Calculated properties

With r2SCAN+rVV10, we obtain for PbBr₂ (space group No. 156) a volume of the conventional unit cell (Z = 3) of 316.1 Å³. Calculations on Bi4Sb3Te (space group Pm) with r2SCAN+rVV10 yield a cell volume V of 260.4 Å³ and a number of formula units Z of 1. With DFT-PBE, we obtain for Ti₈C₅ (space group No. 166) a unit cell volume (hexagonal axes, Z = 3) of 484.7 Å³. With DFT-r2SCAN, we obtain for B₄AsP₃ (space group No. 31) a volume of the conventional unit cell (Z = 2) of 194.2 Å³.